Calculated properties

| crystal | symmetry | case | functional | remark | result |
|---|---|---|---|---|---|
| TlEuS2 | R-3m | dilute Mn solute | r²SCAN+rVV10 | it replaces Eu | solution energy referenced to the solute chemical potential at saturation 0.18 eV; solute relaxation volume -20.2 Å³ per solute atom; magnetic moment m of the solute 3.2 μ_B |
| CrB-type NiB | - | dilute C atom occupying a B lattice site | r²SCAN | - | solution energy referenced to the solute chemical potential at saturation 2.76 eV; solute relaxation volume 0.1 Å³ per solute atom |